Computed values

H1 Na1 O8 P2 Zn2 (space group P-1), n-type carriers by r2SCAN with spin–orbit coupling => maximum power factor per unit relaxation time (PF/τ) at 300 K 3.0 ×10¹⁰ W/(m K² s), maximum power factor per unit relaxation time (PF/τ) at 600 K 8.3 ×10¹⁰ W/(m K² s), maximum power factor per unit relaxation time (PF/τ) at 900 K 15 ×10¹⁰ W/(m K² s)
Ca4Sb2S (space group I-42d) by HSE06 with spin–orbit coupling => electrical conductivity per relaxation time σ/τ of the undoped material at 900 K 0.00028 ×10¹⁸ per Ω m s